DFT results

r²SCAN gives AgSb2F11 in No. 140 an E_above_hull of 18 meV/atom, an atomization energy per atom of 3.54 eV/atom, a ρ_calc of 4.25 g cm⁻³ and a formation energy E_f calculated with spin–orbit coupling (SOC) of -2.274 eV/atom. r²SCAN gives NaBi2ScO6 in No. 146 an E_above_hull of 36 meV/atom, an atomization energy per atom of 4.56 eV/atom, a ρ_calc of 6.88 g cm⁻³ and a formation energy E_f calculated with spin–orbit coupling (SOC) of -1.792 eV/atom. r²SCAN gives TlGdBeF6 in No. 11 an E_above_hull of 0.0 meV/atom, an atomization energy per atom of 5.27 eV/atom, a ρ_calc of 6.30 g cm⁻³ and a formation energy E_f calculated with spin–orbit coupling (SOC) of -3.565 eV/atom. r²SCAN+rVV10 predicts that Na3MgIn3I8 in No. 166 has an E_above_hull of 52 meV/atom, an atomization energy per atom of 2.64 eV/atom, a ρ_calc of 4.20 g cm⁻³ and a formation energy E_f calculated with spin–orbit coupling (SOC) of -0.973 eV/atom. When Xe (fcc, Fm-3m) is measured, the cohesive energy is 0.17 eV per atom (extrapolated to 0 K and zero pressure) and the density is 3560 kg/m³. r²SCAN+rVV10 gives hcp Xe an E_above_hull of 0.0 meV/atom, an atomization energy per atom of 0.17 eV/atom, a ρ_calc of 3.81 g cm⁻³ and a formation energy E_f calculated with spin–orbit coupling (SOC) of -0.178 eV/atom. r²SCAN+U gives CaYPuO6 in P-31c an E_above_hull of 111 meV/atom and a ρ_calc of 5.85 g cm⁻³. r²SCAN+rVV10 predicts that NaYGe2Br8 in No. 2 has an E_above_hull of 31 meV/atom, an atomization energy per atom of 3.38 eV/atom and a ρ_calc of 4.03 g cm⁻³. r²SCAN+rVV10 predicts that KCeZnSe3 in Cmcm has an E_above_hull of 26 meV/atom, an atomization energy per atom of 4.11 eV/atom and a ρ_calc of 4.68 g cm⁻³. r²SCAN+U gives BaPuF5 in No. 123 an E_above_hull of 3 meV/atom and a ρ_calc of 7.46 g cm⁻³. r²SCAN+U predicts that Na2Co(SeO4)2·2H2O in P-1 has an E_above_hull of 0.0 meV/atom and a ρ_calc of 3.46 g cm⁻³. r²SCAN+rVV10 gives AcHAt2 in No. 160 an E_above_hull of 0.0 meV/atom, a ρ_calc of 7.86 g cm⁻³ and a formation energy E_f calculated with spin–orbit coupling (SOC) of -1.240 eV/atom. r²SCAN predicts that CaScGaS4 in No. 74 has an E_above_hull of 102 meV/atom, an atomization energy per atom of 4.66 eV/atom and a ρ_calc of 3.07 g cm⁻³. r²SCAN gives KNaCd3O4 in No. 8 an E_above_hull of 19 meV/atom, an atomization energy per atom of 3.11 eV/atom and a ρ_calc of 5.12 g cm⁻³. r²SCAN gives Rb3Pm2ErO6 in No. 12 (remark: 4f levels left out) an E_above_hull of 6 meV/atom and a ρ_calc of 6.27 g cm⁻³. r²SCAN predicts that AuInO2 in No. 194 has an E_above_hull of 26 meV/atom, an atomization energy per atom of 4.05 eV/atom, a ρ_calc of 9.68 g cm⁻³ and a formation energy E_f calculated with spin–orbit coupling (SOC) of -1.160 eV/atom. r²SCAN+rVV10 predicts that C12H14BiBr5N2 in No. 4 has an E_above_hull of 163 meV/atom, an atomization energy per atom of 4.46 eV/atom, a ρ_calc of 2.80 g cm⁻³ and a formation energy E_f calculated with spin–orbit coupling (SOC) of -0.190 eV/atom.